With r2SCAN+rVV10, we obtain for Ti<sub>2</sub>Hf<sub>2</sub>CN<sub>3</sub> in P-3m1, No. 164 a cell volume V of 85.99 Å³, a number of atoms in the cell of 8 and a volume per atom of 10.75 Å³.
Calculations on In<sub>2</sub>PdSiSe<sub>6</sub> in P-1, No. 2 with r2SCAN+rVV10 yield a cell volume V (Z = 4) of 1021 Å³.